Computed values

r2SCAN meta-GGA run on YZn3N3 (P63/mmc) finished: rms displacement along one axis at 298 K (Y) = 0.063 Å, rms displacement along one axis at 298 K (Zn) = 0.084 Å, rms displacement along one axis at 298 K (N) = 0.070 Å
r2SCAN meta-GGA run on D024 TiPt3 (P63/mmc) finished: rms displacement along one axis at 298 K (Ti) = 0.069 Å, rms displacement along one axis at 298 K (Pt) = 0.063 Å
r2SCAN+rVV10 run on Ba2MnS3 (Pnma) finished: rms displacement along one axis at 298 K (Ba) = 0.098 Å, rms displacement along one axis at 298 K (Mn) = 0.098 Å, rms displacement along one axis at 298 K (S) = 0.100 Å
r2SCAN+rVV10 run on Cs2CaEuBi2 (P-4m2) finished: rms displacement along one axis at 298 K (Cs) = 0.190 Å, rms displacement along one axis at 298 K (Ca) = 0.137 Å, rms displacement along one axis at 298 K (Eu) = 0.135 Å, rms displacement along one axis at 298 K (Bi) = 0.137 Å
r2SCAN meta-GGA run on NiAs-type CuSn finished: rms displacement along one axis at 298 K (Cu) = 0.101 Å, rms displacement along one axis at 298 K (Sn) = 0.098 Å
r2SCAN meta-GGA run on Sb2O5 (C2/c) finished: rms displacement along one axis at 298 K (Sb) = 0.055 Å, rms displacement along one axis at 298 K (O) = 0.075 Å
r2SCAN meta-GGA run on Ca2ZrSnO6 (R3) finished: rms displacement along one axis at 298 K (Ca) = 0.083 Å, rms displacement along one axis at 298 K (Zr) = 0.058 Å, rms displacement along one axis at 298 K (Sn) = 0.055 Å, rms displacement along one axis at 298 K (O) = 0.082 Å
r2SCAN meta-GGA run on HoTaO4 (P2/c) finished: rms displacement along one axis at 298 K (Ho) = 0.061 Å, rms displacement along one axis at 298 K (Ta) = 0.055 Å, rms displacement along one axis at 298 K (O) = 0.075 Å
r2SCAN meta-GGA run on LiCuVO4 (Imma) finished: rms displacement along one axis at 298 K (Li) = 0.127 Å, rms displacement along one axis at 298 K (Cu) = 0.080 Å, rms displacement along one axis at 298 K (V) = 0.070 Å, rms displacement along one axis at 298 K (O) = 0.087 Å
r2SCAN meta-GGA run on AgAlSe2 (P3m1) finished: rms displacement along one axis at 298 K (Ag) = 0.311 Å, rms displacement along one axis at 298 K (Al) = 0.115 Å, rms displacement along one axis at 298 K (Se) = 0.099 Å
r2SCAN meta-GGA run on C15 ZrMo2 (Fd-3m) finished: rms displacement along one axis at 298 K (Zr) = 0.067 Å, rms displacement along one axis at 298 K (Mo) = 0.063 Å
r2SCAN meta-GGA run on SrMoO4 (P21/c) finished: rms displacement along one axis at 298 K (Sr) = 0.104 Å, rms displacement along one axis at 298 K (Mo) = 0.093 Å, rms displacement along one axis at 298 K (O) = 0.135 Å
r2SCAN meta-GGA run on LiBiPd2O4 (P4/nmm) finished: rms displacement along one axis at 298 K (Li) = 0.105 Å, rms displacement along one axis at 298 K (Bi) = 0.081 Å, rms displacement along one axis at 298 K (Pd) = 0.075 Å, rms displacement along one axis at 298 K (O) = 0.086 Å
r2SCAN meta-GGA run on AlF3 (Im-3) finished: rms displacement along one axis at 298 K (Al) = 0.062 Å, rms displacement along one axis at 298 K (F) = 0.090 Å
r2SCAN meta-GGA run on high-temperature Ba3Y(BO3)3 finished: rms displacement along one axis at 298 K (Ba) = 0.089 Å, rms displacement along one axis at 298 K (Y) = 0.075 Å, rms displacement along one axis at 298 K (B) = 0.083 Å, rms displacement along one axis at 298 K (O) = 0.102 Å
r2SCAN+rVV10 run on LaYIn2Se4 (P2/m) finished: rms displacement along one axis at 298 K (La) = 0.103 Å, rms displacement along one axis at 298 K (Y) = 0.098 Å, rms displacement along one axis at 298 K (In) = 0.182 Å, rms displacement along one axis at 298 K (Se) = 0.108 Å
r2SCAN meta-GGA run on γ′-Ni3Al (Pm-3m) finished: rms displacement along one axis at 298 K (Ni) = 0.065 Å, rms displacement along one axis at 298 K (Al) = 0.070 Å
r2SCAN meta-GGA run on c-Si finished: rms displacement along one axis at 298 K (Si) = 0.076 Å
r2SCAN+rVV10 run on Ba2MnHfSe5 (Cmc21) finished: rms displacement along one axis at 298 K (Ba) = 0.113 Å, rms displacement along one axis at 298 K (Mn) = 0.123 Å, rms displacement along one axis at 298 K (Hf) = 0.104 Å, rms displacement along one axis at 298 K (Se) = 0.105 Å
r2SCAN+rVV10 run on Sr2GeTe2S2 (P21/m) finished: rms displacement along one axis at 298 K (Sr) = 0.121 Å, rms displacement along one axis at 298 K (Ge) = 0.101 Å, rms displacement along one axis at 298 K (Te) = 0.136 Å, rms displacement along one axis at 298 K (S) = 0.110 Å
r2SCAN meta-GGA run on Ca5SnS6 (C2/m) finished: rms displacement along one axis at 298 K (Ca) = 0.094 Å, rms displacement along one axis at 298 K (Sn) = 0.107 Å, rms displacement along one axis at 298 K (S) = 0.094 Å
r2SCAN meta-GGA run on AgZnIrF6 (P-31c) finished: rms displacement along one axis at 298 K (Ag) = 0.127 Å, rms displacement along one axis at 298 K (Zn) = 0.125 Å, rms displacement along one axis at 298 K (Ir) = 0.110 Å, rms displacement along one axis at 298 K (F) = 0.147 Å
r2SCAN meta-GGA run on Zn3WN4 (Pmn21) finished: rms displacement along one axis at 298 K (Zn) = 0.078 Å, rms displacement along one axis at 298 K (W) = 0.056 Å, rms displacement along one axis at 298 K (N) = 0.073 Å
r2SCAN meta-GGA run on MgCu2 Laves phase finished: rms displacement along one axis at 298 K (Mg) = 0.099 Å, rms displacement along one axis at 298 K (Cu) = 0.089 Å
r2SCAN meta-GGA run on chalcopyrite MgSnP2 finished: rms displacement along one axis at 298 K (Mg) = 0.111 Å, rms displacement along one axis at 298 K (Sn) = 0.095 Å, rms displacement along one axis at 298 K (P) = 0.098 Å
r2SCAN+U run on Mg3Ni5O8 (R-3m) finished: rms displacement along one axis at 298 K (Mg) = 0.064 Å, rms displacement along one axis at 298 K (Ni) = 0.059 Å, rms displacement along one axis at 298 K (O) = 0.065 Å
r2SCAN meta-GGA run on Na2PdC2 (P-3m1) finished: rms displacement along one axis at 298 K (Na) = 0.160 Å, rms displacement along one axis at 298 K (Pd) = 0.127 Å, rms displacement along one axis at 298 K (C) = 0.123 Å
r2SCAN meta-GGA run on Ca2HfO4 (Pbca) finished: rms displacement along one axis at 298 K (Ca) = 0.083 Å, rms displacement along one axis at 298 K (Hf) = 0.061 Å, rms displacement along one axis at 298 K (O) = 0.086 Å
r2SCAN meta-GGA run on Ba5V3O12F (P63/m) finished: rms displacement along one axis at 298 K (Ba) = 0.097 Å, rms displacement along one axis at 298 K (V) = 0.083 Å, rms displacement along one axis at 298 K (O) = 0.121 Å, rms displacement along one axis at 298 K (F) = 0.172 Å
r2SCAN+U run on Sr2MnWO6 (P21/c) finished: rms displacement along one axis at 298 K (Sr) = 0.090 Å, rms displacement along one axis at 298 K (Mn) = 0.074 Å, rms displacement along one axis at 298 K (W) = 0.060 Å, rms displacement along one axis at 298 K (O) = 0.094 Å
r2SCAN meta-GGA run on LaNi2Si2 (I4/mmm) finished: rms displacement along one axis at 298 K (La) = 0.070 Å, rms displacement along one axis at 298 K (Ni) = 0.092 Å, rms displacement along one axis at 298 K (Si) = 0.083 Å
r2SCAN+U run on VSiF6 (R-3) finished: rms displacement along one axis at 298 K (V) = 0.081 Å, rms displacement along one axis at 298 K (Si) = 0.078 Å, rms displacement along one axis at 298 K (F) = 0.106 Å